Simulation summary

Crystal	Space group	Method	Result
Mg4TeSe2S	P-4m2	DFT (r2SCAN)	density 3.19 g/cm³; energy above competing phases 33 meV/atom; cohesive energy 3.53 eV/atom
Cs₂Sr₃Si₄Te₄O₂₄	R3̄	r2SCAN+rVV10	density 4.81 g/cm³; energy above competing phases 42 meV/atom; cohesive energy 5.09 eV/atom
sodium manganese vanadium oxide (NaMnVO₄)	Pnma	r2SCAN+U+rVV10	density 3.75 g/cm³; energy above competing phases -17 meV/atom
C₆H₂I₂N₂O	P2₁2₁2₁	r2SCAN+D3(BJ)	density 2.953 g/cm³; mean distance to the nearest neighbour 1.374 Å; mean distance from the I site to its first shell of neighbours 2.076 Å
Sc₁₀Ge₃Sb₃	Amm2	r2SCAN+rVV10	density 5.03 g/cm³; energy above competing phases 22 meV/atom; cohesive energy 4.87 eV/atom; states at Fermi level 0.69 per eV per atom
hafnium indium nitride (Hf₃InN)	Pm3̄m	DFT (r2SCAN)	density 12.58 g/cm³; mean distance to the nearest neighbour 2.405 Å; lattice constant a 4.443 Å; mean distance from the Hf site to its 2 nearest neighbours 2.221 Å
YMnSi	Pnma	DFT (r2SCAN)	density 4.95 g/cm³; energy above competing phases 16 meV/atom; cohesive energy 4.67 eV/atom; states at Fermi level 0.80 per eV per atom
CuZn₇ intermetallic	Fm3̄m	DFT (r2SCAN)	density 7.93 g/cm³; energy above competing phases 55 meV/atom; cohesive energy 1.77 eV/atom; states at Fermi level 0.30 per eV per atom
Dy2Pt2O7	P21	DFT (r2SCAN)	density 10.29 g/cm³; energy above competing phases 160 meV/atom
MgHgSi2As4	Aem2	DFT-PBEsol	density 5.075 g/cm³; mean distance to the nearest neighbour 2.396 Å; lattice constant a 8.297 Å; lattice constant b 8.153 Å; lattice constant c 11.24 Å
rubidium silver fluoride (RbAg₂F₄)	Fddd	DFT (r2SCAN)	density 5.09 g/cm³; energy above competing phases 75 meV/atom; cohesive energy 3.14 eV/atom; states at Fermi level 0.18 per eV per atom
Y3Fe2Si3	Cmcm	DFT (r2SCAN)	density 5.09 g/cm³; energy above competing phases 39 meV/atom; cohesive energy 5.10 eV/atom; states at Fermi level 0.38 per eV per atom